DFT results

According to r²SCAN, Sr3Ga2O6 [R3c] has a magnetic moment of 0.00 μB per formula unit. At the r²SCAN level, Ni12IrPt3 [No. 123] shows a magnetic moment of 12.06 μB per formula unit. At the r2SCAN+U+rVV10 level, Mg3Si2O5Cl4 [No. 157] shows a magnetic moment of 0.00 μB per formula unit. At the LDA level, TiAlO3 [No. 148] (remark: other calculations of this phase find no net moment) shows a magnetic moment of 0.99 μB per formula unit. At the PBEsol level, cubic Mo4GaSe8 (remark: another spin order may be lower) shows a magnetic moment of 0.82 μB per formula unit. At the PBE level, lanthanum sulfide bromide [No. 31] shows a magnetic moment of 0.00 μB per formula unit. According to r²SCAN, PbP [Pmma] has a magnetic moment of 0.00 μB per formula unit. According to vdW-DF2, ilmenite-type manganese titanate (remark: in its own antiferromagnetic order) has a magnetic moment of 0.00 μB per formula unit. According to r2SCAN+rVV10, MgPd3Ni2 [No. 164] (remark: another spin order may be lower) has a magnetic moment of 2.13 μB per formula unit. At the r²SCAN level, LiAgVO4 [No. 74] (remark: the magnetic order is undecided) shows a magnetic moment of 1.00 μB per formula unit. At the r²SCAN level, BaAgO2 [No. 123] shows a magnetic moment of 0.00 μB per formula unit. At the r2SCAN+rVV10 level, In4Bi3Sb [No. 99] shows a magnetic moment of 0.00 μB per formula unit. At the r2SCAN0 level, A15 Ti3Ir [Pm-3n] shows a magnetic moment of 1.15 μB per formula unit. At the r²SCAN level, CsZn4P3 [No. 123] shows a magnetic moment of 0.00 μB per formula unit. According to r²SCAN, LiTm2AsS2 [P-3m1] (remark: 4f moments left out) has a magnetic moment of 0.00 μB per formula unit. According to r2SCAN+rVV10, Sr2SBr2 [No. 164] has a magnetic moment of 0.00 μB per formula unit. According to r2SCAN+D3, FeB-type LaSi [Pnma] has a magnetic moment of 0.4 μB per formula unit. At the r²SCAN level, SrCaZrTe4 [No. 10] shows a magnetic moment of 0.00 μB per formula unit. At the r²SCAN level, Sc3RhO6 [No. 148] shows a magnetic moment of 0.00 μB per formula unit. According to r²SCAN, CuMn2S4 [No. 227] has a magnetic moment of 7.0 μB per formula unit. According to r²SCAN, Sc5O [No. 15] (remark: the magnetic order is undecided) has a magnetic moment of 0.80 μB per formula unit. At the LDA level, TlFeBr3 [No. 62] (remark: other calculations of this phase find no net moment) shows a magnetic moment of 4.0 μB per formula unit. According to r²SCAN, Ru3Nb5O16 [No. 1] has a magnetic moment of 1.00 μB per formula unit. At the r2SCAN+U level, CuO [Pbam] shows a magnetic moment of 0.00 μB per formula unit. At the r²SCAN level, CaIn2P2 [No. 164] shows a magnetic moment of 0.00 μB per formula unit. According to r²SCAN, Sr3BiO6 [R-3] has a magnetic moment of 1.0 μB per formula unit. According to N12-SX, VSi4C5 [No. 156] (remark: another spin order may be lower) has a magnetic moment of 0.89 μB per formula unit. According to HSE06, MnCoF6 [No. 148] (remark: not the ground state) has a magnetic moment of 6.0 μB per formula unit. At the r²SCAN level, Ac3NpP2N8 [No. 164] shows a magnetic moment of 0.00 μB per formula unit. According to r²SCAN, Hf2GaN [No. 194] has a magnetic moment of 0.00 μB per formula unit. According to r²SCAN, titanium dioxide [No. 164] has a magnetic moment of 0.00 μB per formula unit. At the optB86b-vdW level, Ti3Si2 [P4/mbm] shows a magnetic moment of 0.00 μB per formula unit.